Mn₂Cr₁₃S₂₀ [P1̄] | r2SCAN meta-GGA | unit cell volume (35 atoms): 597.5 Å³
Na₃SeH [Pm3̄m] | MACE-MPA-0 (machine-learned potential) | unit cell volume: 93.72 Å³ | number of atoms in the cell: 5
LiCd2InTe3Se [Cm] | r2SCAN meta-GGA | unit cell volume: 519.8 Å³ | number of formula units Z: 2 | volume per atom: 32.49 Å³
Mg₄InPTe₄ [P2₁] | HSE06 hybrid DFT | unit cell volume (Z = 2): 639.0 Å³
2H-WSSe | GFN1-xTB (tight binding) (remark: doubtful: it relaxed to a cell whose proportions differ from the given one's by over 8%) | unit cell volume: 106.6 Å³ | number of atoms in the cell: 6
RbLi₂F₃ [Immm] | SevenNet-l3i5 (machine-learned potential) | unit cell volume (12 atoms): 156.7 Å³
Mg₈Zr [I4/mmm] | r2SCAN meta-GGA | unit cell volume (Z = 2): 400.9 Å³
W2Hf2SeSTe6 [Pm] | rev-vdW-DF2 | unit cell volume: 313.2 Å³ | number of atoms in the cell: 12